Computed values

- Pt₃Pb₂Se₂(130) surface (Cmcm), top layer Se (out of Pt₂Se), then Pt, Pb, 2 Pt (out of Pt₂Se) and Se: r²SCAN workfunction 4.59 eV
- CsK₂InO₃ (C2/m): r2SCAN shifted to the HSE06 gap RI at 589 nm (40° from the c axis) 1.75, refractive index at 589 nm for light polarized along b 1.80, RI at 589 nm (vibration direction 49° from a) 1.81
- Zn2STe (P3m1): HSE06 lowest zone-center optical phonon frequency (negative if imaginary) 37.13 cm⁻¹
- Fe₇Al (I4/mmm), dilute Cu impurity: r²SCAN (remark: it replaces Fe; with a chemical potential of 0.0 eV for the replaced atom) heat of solution ΔH_sol from the pure element 0.47 eV
- Mo2CSi (Pmn21): r²SCAN N(E) within ~0.2 eV of E_F 0.542 states/eV per atom
- YRhF₆ (R3̄): r²SCAN effective mass of holes in the a–b plane 26 mₑ, effective hole mass along the crystallographic c axis 11 mₑ
- zinc-blende InAs (F4̄3m): HSE06 + SOC Seebeck coefficient at zero doping and T = 300 K -447 μV/K, Seebeck coefficient at zero doping and T = 600 K -218 μV/K, Seebeck coefficient at zero doping and T = 900 K -147 μV/K
- Mg₃Ag₄In₂ (P3̄m1): r²SCAN real permittivity ε′ at 633 nm -6.8, imaginary part of the relative permittivity at 633 nm 32
- CePd₃As₂ (C2/m): r²SCAN average QTAIM atomic volume of Ce 20.4 Å^3, average QTAIM atomic volume of Pd 17.6 Å^3, average QTAIM atomic volume of As 18.4 Å^3
- K2BaO2 (P-3m1): DD-r2SCANH with spin-orbit coupling excess of the smallest direct bandgap over the fundamental bandgap at the DD-r2SCANH level 0.37 eV
- AlSiNSeF₂ (Pm): r2SCAN+rVV10 magnetic moment 0.00 Bohr magnetons per atom
- BaAl₂SnS₆ (C2/c): r2SCAN+rVV10 (remark: without LO-TO splitting) highest optical phonon frequency at Γ 492 cm⁻¹
- La₂MnC₂ (C2/m): r²SCAN electric field gradient V_zz at Mn -8.59 ×10²¹ V/m², asymmetry parameter η of the Mn EFG tensor 0.77, abs(C_Q) for Mn 68.6 MHz, highest Mn NQR frequency 18.8 MHz
- Ca₂Sb₂O₇ (C2/m): r²SCAN lowest zone-center optical phonon frequency (negative if imaginary) 84.52 cm⁻¹
- bixbyite In₂O₃ (Ia3̄), N-Mg pair (N_{O}–Mg_{In}): PBE0 binding energy E_b for Mg_{In}⁻¹ + N_{O}⁺³ ⇌ (Mg_{In}–N_{O})⁺² (isolated defects minus complex) 2.28 eV, binding energy E_b for Mg_{In}⁻¹ + N_{O}⁺² ⇌ (Mg_{In}–N_{O})⁺¹ (isolated defects minus complex) 1.60 eV, binding energy E_b for Mg_{In}⁻¹ + N_{O}⁰ ⇌ (Mg_{In}–N_{O})⁻¹ (isolated defects minus complex) -0.12 eV
- half-Heusler TmPtSb, H interstitial (Hᵢ): r2SCAN with HSE06 band edges (remark: 4f levels left out) transition level (+1/-1) above E_v 0.14 eV, transition level (+1/-1) below E_c 0.48 eV